According to r2SCAN+rVV10 with HSE06 band edges, Li on Be's site in K4BeP2 (R-3m) (in the growth that favours it most) (remark: further charges may be stable) has a formation energy at the VBM for charge state 0 of 0.88 eV and a formation energy at the VBM for charge state -1 of 1.99 eV.

According to r2SCAN meta-GGA, cubic Ni4 Y1 Zn1 (F-43m) has a 11 component of the elastic stiffness tensor in Voigt notation of 217 GPa, a 12 component of the elastic stiffness tensor in Voigt notation of 118 GPa and a 44 component of the elastic stiffness tensor in Voigt notation of 62.7 GPa.

At the r2SCAN+rVV10 level, tetragonal As1 Ba2 K1 O1 (P4/mmm) shows an energy above hull (E_hull) of 38 meV atom⁻¹, an E_coh of 3.96 eV per atom and a density of 4.75 g cm⁻³.

According to r2SCAN meta-GGA, monoclinic F13 Na5 Nb2 (C2/m) has an energy above hull (E_hull) of 1 meV atom⁻¹, an E_coh of 4.68 eV per atom and a density of 3.51 g cm⁻³.

According to r2SCAN+rVV10, monoclinic Ag1 Cl5 Cs1 Y1 (C2/c) has an effective mass of holes at 4° to the bc-plane normal of 1.8 m₀, a hole effective mass along the b axis of 2.8 m₀ and a m_h* (4° from c) of 4.1 m₀.

According to HSE06 hybrid DFT, a vacant O site in Ruddlesden–Popper Sr3Ti2O7 (crystallographic site 2b, atomic coordinates (0, 0, 0.5)) (remark: further charges may be stable) has an ε(2+/+) − E_v of 3.46 eV, an E_c − ε(2+/+) of 0.00 eV, an ε(+/0) − E_v of 3.46 eV and an E_c − ε(+/0) of 0.00 eV.

According to DFT (PBEsol), trigonal Al1 As2 Ga3 Sb2 (P3m1) (-1% isotropic strain within the (11-20) plane) has an energy relative to the unstrained structure of 1.808 meV atom⁻¹ and an average in-plane stress (tensile positive) of -1.174 GPa.

According to r2SCAN meta-GGA, cubic Ga3 Ge1 (Fm-3m) has a real part of the dielectric function at 633 nm of -67 and an imaginary part of the relative permittivity at 633 nm of 23.

At the r2SCAN meta-GGA level, monoclinic Hf2 Ni1 Si2 (C2/m) shows a Hf 5d electron count per atom (filled states) of 3.2, a hafnium 5d band centre (filled states only, Fermi level at zero) of -2.68 eV, a Ni 3d electron count per atom (filled states) of 8.9, a nickel 3d band centre (filled states only, Fermi level at zero) of -2.66 eV, a Si 3p electron count per atom (filled states) of 3.0 and a silicon 3p band centre (filled states only, Fermi level at zero) of -3.90 eV.

According to HSE06 + spin-orbit coupling, electrons in the conduction band of tetragonal Cs1 Ga3 (I-4m2) has a thermoelectric power (TEP) at 900 K with doping of 1e+18 per cubic centimetre of 36 μV K⁻¹, a thermoelectric power (TEP) at 900 K with doping of 1e+19 per cubic centimetre of -103 μV K⁻¹, a thermoelectric power (TEP) at 900 K with doping of 1e+20 per cubic centimetre of -220 μV K⁻¹ and a thermoelectric power (TEP) at 900 K with doping of 1e+21 per cubic centimetre of -94 μV K⁻¹.

According to r2SCAN meta-GGA, cubic H3 Pd1 Yb1 (Pm-3m) has a plasma energy of 4.34 eV, a root-mean-square Fermi velocity of 5.50 ×10⁵ m/s and a ρλ of 14.8 ×10⁻¹⁶ Ω m².

At the r2SCAN meta-GGA level, monoclinic Al3 Pt7 (C2/m) shows an unscreened Drude plasma frequency ħω_p of 3.45 eV, a minimum unscreened ħω_p over polarizations of 3.06 eV, an energy of the lowest plasmon mode of 20.68 eV, an opaque-surface solar absorptance α_sol of 41 %, a daylight transmittance of a 10 nm film of 19 % and a spectral extent of optical hyperbolicity of 0.00 eV.